Calculated properties

Calculations on YSc2GaN4 (Pmm2) with PBEsol yield a unit-cell volume (Z = 1) of 114.0 Å³.